Computed values

Task: estimate the r²SCAN result for YPtP (space group P-6m2).
Answer: EFG tensor eigenvalue V_zz for Y 0.43 ×10²¹ V/m², electric field gradient asymmetry η at the yttrium nucleus 0.00, EFG tensor eigenvalue V_zz for P -4.13 ×10²¹ V/m² and electric field gradient asymmetry η at the phosphorus nucleus 0.00

Task: estimate the r²SCAN result for SiGe(110) contacted by PtGe.
Answer: energy per unit interface area 0.38 J/m^2

Q: What does r²SCAN give for Bi₂O₂Se (bismuth oxyselenide) (space group I4/mmm)?
A: The hole Fröhlich coupling constant is 1.9 and the Fröhlich α for electrons is 0.85.

Q: What does SevenNet-0 (machine-learned potential) give for neutral Ru_Mg in Ge₂MgRu₂ (space group P4/mbm) (30-atom cell, chemical potentials of the pure elements)?
A: The ΔE_f is -0.1 eV.